First-principles data

Within r²SCAN, CrIrNi2 (I-4m2, no. 119) is found to have an optical absorption per unit volume of a small spherical particle in water between 400 and 700 nm of 10 μm²/μm³ and an optical absorption per unit volume of a small spherical particle in water between 700 and 1350 nm of 2.8 μm²/μm³.